Formula, Symmetry, Theory, Result
LaBi3Ni4O12, P1, r2SCAN+U shifted to the HSE06 gap, calculated optical absorption onset relative to E_g 0.15 eV; threshold energy for direct absorption of 10 per micrometer 1.84 eV; absorption coefficient at 589 nm from direct transitions 15 per μm; maximum theoretical PV efficiency for a 0.5-micrometer-thick absorber (direct absorption only) 24.6 %
Sn3Te2Cl2, C2/m, r2SCAN+rVV10 shifted to the HSE06 gap, calculated optical absorption onset relative to E_g 0.75 eV; threshold energy for direct absorption of 10 per micrometer 1.49 eV; maximum theoretical PV efficiency for a 0.5-micrometer-thick absorber (direct absorption only) 5.2 %
Ba4N2HI, "R-3m, no. 166", r2SCAN+rVV10 shifted to the HSE06 gap, calculated optical absorption onset relative to E_g 0.33 eV; threshold energy for direct absorption of 10 per micrometer 2.85 eV; absorption coefficient at 589 nm from direct transitions 0.28 per μm; maximum theoretical PV efficiency for a 0.5-micrometer-thick absorber (direct absorption only) 15.3 %
NaHfAsSe, "R3m, no. 160", r2SCAN shifted to the HSE06 gap, calculated optical absorption onset relative to E_g 0.99 eV; threshold energy for direct absorption of 10 per micrometer 2.06 eV; absorption coefficient at 589 nm from direct transitions 12 per μm; maximum theoretical PV efficiency for a 0.5-micrometer-thick absorber (direct absorption only) 9.3 %